Simulation summary

Formula  Space group  Case  Theory  Remark  Effective mass of electrons [m_e]
monoclinic Sr2MgWO6 (strontium magnesium tungstate)  No. 14  -  r2SCAN meta-GGA  -  1.40
MgIn2GeN4  I-42m  -  DFT-LDA  -  0.13
V2P4S13  P-1  -  r²SCAN+rVV10  -  43.00
orthorhombic Au2Cs4AsP  No. 38  -  DFT-LDA  -  0.41
Li2AcBSeS3  Cm  -  DFT (PBEsol)  -  0.44
triclinic GeB2O5  No. 1  -  r²SCAN+rVV10  -  0.60
monoclinic FePO4 (iron phosphate)  No. 5  -  DFT (PBEsol)  doubtful  5.27
trigonal CdPb5SeTe5  No. 156  -  r2SCAN meta-GGA  -  0.16
orthorhombic Fe2OBr2  No. 70  -  r²SCAN+U  -  1.60
trigonal La2H2ICl3  No. 156  -  r²SCAN+rVV10  -  4.80
trigonal Mn2AtCl3  No. 164  -  r²SCAN+U+rVV10  -  1.70
LiLuPtSn  F-43m  -  r2SCAN meta-GGA  doubtful  1.04
tetragonal CdCu2F8  No. 97  -  r2SCAN meta-GGA  -  4.50
trigonal ZnMg5Se2Te4  No. 156  -  r2SCAN meta-GGA  -  0.18
monoclinic CrRbP2Se4S3  No. 5  -  r²SCAN+rVV10  -  3.30
tetragonal ZrTiO4 (zirconium titanate)  No. 109  -  r2SCAN meta-GGA  -  2.20
tetragonal K5HBr4  No. 139  -  r²SCAN+rVV10  -  0.45
triclinic ZnCoI3Br  No. 1  -  r²SCAN+D3(BJ)  doubtful  4.63
monoclinic CsAsIF3  No. 12  -  r2SCAN meta-GGA  -  1.10
monoclinic FeNa2H2F8  No. 12  -  r²SCAN+U  -  8.60
Sn4PtS8Se2  Cm  -  optB88-vdW  -  0.61
trigonal SnNpLiCl6  No. 163  -  r²SCAN+rVV10  -  41.00
monoclinic AgBr2Cl6  No. 15  -  r²SCAN+rVV10  -  21.00
monoclinic As2SO2  No. 5  +4.5% biaxial strain in (001), no Poisson relaxation  rev-vdW-DF2  -  0.90